crystal & symmetry & theory & result & experiment \\
\hline
TlVBr4 & C2/m & HSE06 & calculated minimum direct energy gap 2.00 eV; calculated SOC-corrected band gap 1.93 eV & - \\
AgHg2GaS4 & I-42m & r2SCAN & calculated minimum direct energy gap 0.53 eV & - \\
K2AcBiTe4 & P2/m & HSE06 & calculated minimum direct energy gap 2.17 eV; calculated SOC-corrected band gap 1.31 eV; calculated smallest same-k valence-to-conduction gap with SOC 1.47 eV & - \\
BaCu2O4 & I41/a & r²SCAN+U & calculated minimum direct energy gap 1.11 eV & - \\
NaInSnS4 & I-4 & r²SCAN+rVV10 & calculated minimum direct energy gap 2.58 eV; calculated SOC-corrected band gap 2.57 eV & NaInSnS4 (hexagonal): band gap 2.4 eV \\
La2OSe2 & Ibam & HSE06 & calculated minimum direct energy gap 1.82 eV; calculated SOC-corrected band gap 1.39 eV; calculated smallest same-k valence-to-conduction gap with SOC 1.78 eV & - \\
WMoO6 & Amm2 & GW (G0W0@r²SCAN) & calculated minimum direct energy gap 3.10 eV; quasiparticle weight at the valence band maximum 0.73; spectral weight of the quasiparticle peak at the CBM 0.78; calculated SOC-corrected band gap 2.94 eV; calculated smallest same-k valence-to-conduction gap with SOC 3.09 eV & - \\
löllingite (FeAs2) & - & HSE06 & calculated minimum direct energy gap 1.73 eV; calculated SOC-corrected band gap 1.31 eV & band gap 0.2 eV (marcasite) \\